First-principles data

Formula; Space group; System; Functional; Efficiency of a flat lens's zone at 532 nm [%]
tetragonal Ca₃UN₄; No. 139; gap: own, wavelength: 532, pitch: 239, height: 266; Meep, on r²SCAN with the gap of HSE06; 70.4